r²SCAN predicts that Hf3NbFe8 [R3m, rhombohedral] has a mean Bader basin volume (Hf) of 14.1 Å³, a mean Bader basin volume (Nb) of 15.9 Å³ and a mean Bader basin volume (Fe) of 14.1 Å³.

r²SCAN predicts that SrLa2Co [R-3m, rhombohedral] has a mean Bader basin volume (Sr) of 48.3 Å³, a mean Bader basin volume (La) of 37.2 Å³ and a mean Bader basin volume (Co) of 26.0 Å³.

r²SCAN gives La2TiPt3Ga4 [P-4m2, tetragonal] a mean Bader basin volume (La) of 21.5 Å³, a mean Bader basin volume (Ti) of 12.6 Å³, a mean Bader basin volume (Pt) of 25.8 Å³ and a mean Bader basin volume (Ga) of 16.2 Å³.

r²SCAN predicts that Ca2PdGe [Amm2, orthorhombic] has a mean Bader basin volume (Ca) of 15.8 Å³, a mean Bader basin volume (Pd) of 34.5 Å³ and a mean Bader basin volume (Ge) of 34.5 Å³.

r²SCAN predicts that CaLaPd2 [Amm2, orthorhombic] has a mean Bader basin volume (Ca) of 14.5 Å³, a mean Bader basin volume (La) of 23.7 Å³ and a mean Bader basin volume (Pd) of 29.7 Å³.

r²SCAN gives PbIr2O6 [P-31m] a mean Bader basin volume (Pb) of 20.6 Å³, a mean Bader basin volume (Ir) of 11.8 Å³ and a mean Bader basin volume (O) of 12.9 Å³.

r²SCAN gives gadolinium oxyorthosilicate (Gd2SiO5) [P21/c, monoclinic] a mean Bader basin volume (Gd) of 14.3 Å³, a mean Bader basin volume (Si) of 2.8 Å³ and a mean Bader basin volume (O) of 14.4 Å³.

r²SCAN predicts that Y3CuAl3 [C2/m, monoclinic] has a mean Bader basin volume (Y) of 18.1 Å³, a mean Bader basin volume (Cu) of 25.3 Å³ and a mean Bader basin volume (Al) of 26.7 Å³.

r²SCAN gives Zr6Co16Al7 [Fm-3m, cubic] a mean Bader basin volume (Zr) of 15.4 Å³, a mean Bader basin volume (Co) of 16.2 Å³ and a mean Bader basin volume (Al) of 6.6 Å³.

r²SCAN predicts that Li2UHf2Se6 [C2/m, monoclinic] has a mean Bader basin volume (Li) of 4.0 Å³, a mean Bader basin volume (U) of 21.3 Å³, a mean Bader basin volume (Hf) of 13.9 Å³ and a mean Bader basin volume (Se) of 33.2 Å³.

r²SCAN gives Hf2FeGe2 [C2/m, monoclinic] a mean Bader basin volume (Hf) of 15.2 Å³, a mean Bader basin volume (Fe) of 13.5 Å³ and a mean Bader basin volume (Ge) of 19.8 Å³.

r2SCAN+rVV10 gives KNa2TlI4 [P2/m, monoclinic] a mean Bader basin volume (K) of 22.4 Å³, a mean Bader basin volume (Na) of 10.5 Å³, a mean Bader basin volume (Tl) of 33.5 Å³ and a mean Bader basin volume (I) of 55.8 Å³.